r2SCAN run on MnFe4Al3 (P4/mmm) finished: permittivity at 633 nm (ε1) = 1.6, permittivity at 633 nm (ε2) = 24
r²SCAN+rVV10 run on C14H17BrCl2N2S (P-1) finished: theoretical band gap = 3.8 eV
r²SCAN+rVV10 run on C22H24N6O12Zn2 (P-1, No. 2) finished: shear modulus = 10.4 GPa, Young's modulus = 27.2 GPa, Poisson ratio = 0.31, density = 1.92 g/cm³, hydrostatic bulk modulus = 18.5 GPa, universal anisotropy index = 4.8
r2SCAN run on BaZnIn4 (Cmcm) finished: interband ε2 (3 eV) = 11, interband ε2 (5 eV) = 3.3